First-principles data

ScGeB in I41md, no. 109; r2SCAN; net moment 0.00 μB per atom
cubic RbNbO3; r2SCAN; net moment 0.00 μB per atom
ThIrCl in P4/nmm, no. 129; r2SCAN+rVV10; net moment 0.00 μB per atom
Cs3NbO4 in Imm2, no. 44; r2SCAN+rVV10; net moment 0.00 μB per atom
Al(N3)Cl2 in C2/m, no. 12; r2SCAN+rVV10; net moment 0.00 μB per atom
K2Pb2As4S9 in P1, no. 1; r2SCAN+rVV10; net moment 0.00 μB per atom
CaLaFe2O6 in Pmn21, no. 31; r2SCAN; net moment 0.39 μB per atom
LuZrNi2Sn2 in R3m, no. 160; r2SCAN; net moment 0.00 μB per atom